DFT results

CdBe4Te5 (#119) was studied in r2SCAN+rVV10, harmonic, where its band-edge frequency ratio f_upper/f_lower of the first phononic bandgap calculated with r2SCAN (1 if no gap exists) equals 1.12, its ZPVE (r²SCAN) equals 44.6 meV per atom and its harmonic vibrational entropy at 298 K from r2SCAN equals 308 J/(mol K).
Ni3Ga (Pm-3m) was studied in r2SCAN, harmonic, where its band-edge frequency ratio f_upper/f_lower of the first phononic bandgap calculated with r2SCAN (1 if no gap exists) equals 1, its ZPVE (r²SCAN) equals 36.3 meV per atom and its harmonic vibrational entropy at 298 K from r2SCAN equals 114.4 J/(mol K).